wolframite-type indium tantalate was studied in r2SCAN, where its phonon free energy F_ph(50 K) equals 68 meV per atom, its phonon free energy F_ph(100 K) equals 66 meV per atom, its phonon free energy F_ph(200 K) equals 57 meV per atom, its phonon free energy F_ph(298 K) equals 41 meV per atom, its phonon free energy F_ph(600 K) equals -45 meV per atom and its phonon free energy F_ph(1000 K) equals -214 meV per atom.
Within r2SCAN with spin–orbit coupling, n-type conduction in Ca₆TeSe₅ (C2/m) is found to have a maximum S²σ/τ at 300 K of 11 ×10¹⁰ W/(m K² s), a maximum S²σ/τ at 600 K of 28 ×10¹⁰ W/(m K² s) and a maximum S²σ/τ at 900 K of 48 ×10¹⁰ W/(m K² s).
Ir₃Ru₃ZrHf₂Sc₃ (Imm2) ((010) in-plane biaxial strain of -2.25%) was studied in rev-vdW-DF2, where its near-Fermi-level density of states (DOS, window half-width ≈ 0.4 eV) equals 0.329 states/eV per atom.
Within r2SCAN+rVV10, the interface between Al₃Sc(111) and Ti₅Si₃(101̄0) (Mn5Si3 structure) is found to have a work of separation W_sep of 2.71 J/m^2, an interfacial work of adhesion (bounded above by 2γ of the metal) of 2.71 J/m^2, a Young contact angle θ_Y of 36 degrees and an interfacial distance of 1.92 angstrom.
Within r2SCAN, intermetallic Sr₅Ag (P4/mmm) ((100) in-plane biaxial strain of -1%) is found to have a near-Fermi-level density of states (DOS, window half-width ≈ 0.2 eV) of 1.043 states/eV per atom, a strain-induced change in total energy of 0.892 meV per atom and an average of the two in-plane principal stresses (tension taken as positive) of -0.393 GPa.
Ga₃BNSb₃ (Amm2) (at the lattice parameters of Ga₃BNAs₃) was studied in PBEsol (remark: without LO-TO splitting), where its highest Γ-point phonon frequency equals 744 cm^-1.
Within r2SCAN+rVV10, Cs4AgI2Cl (P2/m) is found to have an effective mass of electrons at an angle of 3° to [101] of 0.50 m_e, an electron effective mass m_e* along the b direction of 0.55 m_e and an effective mass of electrons at an angle of 3° to [101̄] of 3.5 m_e.
PtInF6 (C2/m) was studied in r2SCAN+rVV10, where its energy above the ground-state hull equals 133 meV per atom, its cohesive energy E_c equals 3.75 eV per atom, its theoretical density equals 6.34 g/cm^3 and its formation energy with SOC equals -1.999 eV per atom.
Ba3AgBi2O9 (P-3m1) was studied in r2SCAN, where its CIELAB lightness L* equals 55, its CIELAB a* equals 1, its b* equals -2 and its CIELAB chroma C* equals 2.
LaNiTeO6 (C2) (at 600 K) was studied in r2SCAN+U, where its lattice thermal conductivity κ_L in the a direction equals 3.3 W/m-K, its κ_lat (b axis) equals 3.3 W/m-K and its lattice thermal conductivity κ_l in the c direction equals 3.1 W/m-K.
A C_{P} center in Sr₃In₂P₄ (strontium indium phosphide) (Pnnm) (Wyckoff position 4g (0.24, 0.57, 0)) was studied in HSE06, where its (0/−) CTL above the VBM equals 0.66 eV and its (0/−) CTL below the CBM equals 0.67 eV.
YMnS₃ (yttrium manganese sulfide) (Pnma) was studied in r2SCAN, where its rms vibrational amplitude of S in the a direction at 298 K equals 0.096 angstrom, its root-mean-square displacement of sulfur atoms along b at 298 K equals 0.092 angstrom and its root-mean-square displacement of sulfur along the c axis at 298 K equals 0.092 angstrom.
F on O's site in Cs5BiMo4O16 (C2/c) (site 8f at 0.2 0.44 0.49) was studied in r2SCAN with HSE06 band edges, where its E_ZPL (hole capture, initial charge 0) equals 3.56 eV, its relaxation energy E_rel (hole capture, initial charge 0) equals 1.73 eV, its mean phonon energy E_ph for capture of a hole by the 0 charge state equals 55 meV, its crossing-point barrier for nonradiative multiphonon hole capture by the center in charge state 0 equals 0.49 eV, its photoluminescence peak energy for radiative recombination of a valence-band hole with the defect in charge state 0 equals 1.83 eV and its emission FWHM at 300 K for hole capture in charge state 0 equals 0.82 eV.
Ni7Ir3 (C2/m) was studied in r2SCAN, where its Fermi-level density of states equals 1.22 per eV per atom.
intermetallic InGa₂Sn₄ (Cmmm) was studied in r2SCAN, where its interband part of Im ε(ω) at a photon energy of 0.5 eV equals 151, its interband part of Im ε(ω) at a photon energy of 0.75 eV equals 107, its interband part of Im ε(ω) at a photon energy of 1 eV equals 76, its interband part of Im ε(ω) at a photon energy of 1.25 eV equals 54, its interband part of Im ε(ω) at a photon energy of 1.5 eV equals 43 and its interband part of Im ε(ω) at a photon energy of 2 eV equals 23.
monolayer WSi₂N₄ stacked on monolayer MoSeS was studied in r2SCAN+rVV10, where its interlayer binding energy equals 19.33 meV/Å², its interlayer distance equals 3.337 angstrom and its dipole-induced potential step at the interface equals -0.141 eV.
Within r2SCAN with spin–orbit coupling, n-type conduction in alpha-ruthenium tetraphosphide (remark: The undoped crystal's own electrons and holes change the coefficient by 10 μV/K or more up to 10¹⁹ per cm³ at 900 K, and the second set's often at heavier doping and lower temperature too. Those values hang on the gap, and on giving electrons and holes the same relaxation time. r2SCAN usually makes a gap too narrow. HSE06 gives these bands a gap of 1.49 eV) is found to have a Seebeck coefficient S at T = 600 K and doping concentration 1e+18 cm⁻³ of -736 uV/K, a Seebeck coefficient S at T = 600 K and doping concentration 1e+19 cm⁻³ of -540 uV/K, a Seebeck coefficient S at T = 600 K and doping concentration 1e+20 cm⁻³ of -343 uV/K and a Seebeck coefficient S at T = 600 K and doping concentration 1e+21 cm⁻³ of -158 uV/K.
Within r2SCAN+rVV10, InBi₂Te (indium bismuth telluride) (P4/mmm) is found to have a theoretical density of 8.58 g/cm^3, a formation energy with respect to competing phases of 96 meV per atom, a cohesive energy E_c of 2.69 eV per atom and a density of states at the Fermi level of 0.56 per eV per atom.
K₅Cl₄F (I4/mmm) was studied in HSE06, where its computed E_gap equals 6.31 eV.
Rb₂CsAt₃ (P3̄m1) ((0001) in-plane biaxial strain of +0.5%) was studied in PBEsol, where its lowest optical-branch frequency at the BZ center (negative for an imaginary mode) equals 29.83 cm^-1, its direction-averaged optical dielectric constant equals 3.170, its static refractive index n(0) averaged over directions equals 1.780 and its birefringence (n_e − n_o) equals 0.002.
Within r2SCAN+D3, hcp Gd (P63/mmc) is found to have a net magnetization of 7.93 μB per atom. When it is measured, the saturation moment per atom is 7.63 μB (0 K).
Within r2SCAN, the (110) surface of Y12Ni6Pb (Im-3) (ending in half a plane of Pb over YNi) is found to have an E_vac − E_F of 3.50 eV.
Within r2SCAN+rVV10 shifted to the HSE06 gap, AgCs₅PoO₂ (P4/mmm) is found to have a refractive index for 589 nm light polarised normal to the c axis of 2.00 and a refractive index n in the crystallographic c direction at λ = 589 nm of 2.11.
The (010) face of HgZn₂Te₃ (mercury zinc telluride) (Cc) (top layer HgZnTe₂, then Te, from the bulk band edges) was studied in HSE06, where its valence band maximum below the vacuum level equals 5.53 eV.